Computed values

RuBiSe [P21/c], substitutional I on the Se site (ISe) / r2SCAN with HSE06 band edges (remark: further charges may be stable) / (1+/0) CTL above the VBM: 0.94 eV / (1+/0) CTL below the CBM: 0.01 eV
zincblende Si0.5Ge0.5, vacancy-B pair (VSi–BSi), an ordered alloy / DFT-HSE06 (remark: B_Si–v_Si(+1) can rearrange into a lower defect; B_Si–v_Si can rearrange into a lower defect) / (1+/0) CTL above the VBM: 0.14 eV / (1+/0) CTL below the CBM: 0.95 eV
RbTmP4O12 [P21/c], N on O's site, site 4e at 0.27 0.05 0.6 / DFT-HSE06 (remark: further charges may be stable; 4f levels left out) / (0/1-) CTL above the VBM: 2.49 eV / (0/1-) CTL below the CBM: 5.09 eV
Nb2Sr4O9 [P63/m], interstitial H atom (H_i) / DD-RSH-CAM / (1+/1-) CTL above the VBM: 5.01 eV / (1+/1-) CTL below the CBM: 2.12 eV